Na3Bi3US8 in R-3m by HSE06 => computed band gap 2.17 eV
TaLiNa2S4 in P-42m, uniaxial strain ∥ [100]: +1% by rSCAN => computed band gap 3.49 eV
tetragonal LaOCl in P4/nmm, on the r2SCAN structure by HSE06 => computed band gap 5.70 eV
Al3Cu4Ru in P3m1 by AM05 => computed band gap 0.00 eV
BSiSbN4 in R3 by HSE06 => computed band gap 4.03 eV
V3K5Br12 in P-62m by HSE06 => computed band gap 0.00 eV
ZnY6Ge2S14 in P3 by HSE06 => computed band gap 3.04 eV
BaZnMgTe3 in Cmcm by DD-PBE0 => computed band gap 1.00 eV
La2Ir2Ni in C2/m by HSE03 => computed band gap 0.00 eV
Ca2PdPtH8 in C2/m by HSE06 => computed band gap 1.78 eV
Ni2Mo3Nb4 in P-3m1, uniaxial strain ∥ [1-100]: -1.5% by HISS => computed band gap 0.00 eV
CuNb6P2 in P-62m, at the lattice parameters of Zr6CuP2 by HSE06 => computed band gap 0.00 eV
SnSi9 in Imm2 by r²SCAN => computed band gap 0.40 eV
PbSnCd2As4 in I-42m by HISS => computed band gap 0.00 eV
PdRuGeSi in Pmn21, (010) surface, 11.3 Å thick film by rev-vdW-DF2 => computed band gap 0.00 eV
monoclinic RbTaO3 in C2/m by HSE06 => computed band gap 5.17 eV